[r2SCAN with HSE06 band edges] perovskite SrHfS3 (Pnma), Sr-on-Hf antisite defect, Δμ at the growth limit of lowest defect ΔHf (remark: further charges may be stable): formation energy in the 0 charge state with the Fermi level at the valence band maximum = 2.22 eV, formation energy in the -2 charge state with the Fermi level at the valence band maximum = 3.98 eV
[r2SCAN with HSE06 band edges] Mg5CdS6 (C2/m), Al on Mg's site, site 2a at 0 0 0, in the growth that favours it most: formation energy (EF = Eg/2) = 0.05 eV